Calculated properties

Formula; Space group; Functional; Result
BaGe2Ni2; #139; GGA-PBE; volume of the conventional unit cell (Z = 2) 205.8 Å³
CaH4Rb2; #139; SevenNet-0 (machine-learned potential); volume of the conventional unit cell (Z = 2) 301.0 Å³
HfO8TiZr2; #44; GGA-PBEsol; "volume of the conventional unit cell 288.7 Å³; number of formula units Z 2"
Mo3NbTaTi; #11; GGA-PBEsol; volume of the conventional unit cell (12 atoms) 193.1 Å³
InPtZr; #216; LDA; volume of the conventional unit cell (Z = 4) 250.7 Å³
CaCs2Lu4Te8; #51; r2SCAN+rVV10; "volume of the conventional unit cell (30 atoms) 1056 Å³; volume per atom 35.20 Å³"
AlCuS2; #84; r²SCAN; "volume of the conventional unit cell 188.5 Å³; number of atoms in the cell 8"
Al2B2O7Pb; #167; r²SCAN; "volume of the conventional unit cell (hexagonal axes) 1019 Å³; number of atoms in the cell 72"
SiTe4Zr; #36; r2SCAN+rVV10; volume of the conventional unit cell (24 atoms) 703.2 Å³
Fr2MnI5Cl; I4mm; HSE; volume of the conventional unit cell (Z = 2) 780.3 Å³
Na2O4TiZn; #20; r²SCAN; "volume of the conventional unit cell 449.0 Å³; number of atoms in the cell 32"
AcZrNbO6; P21/c; PBE0; volume of the conventional unit cell (36 atoms) 500.4 Å³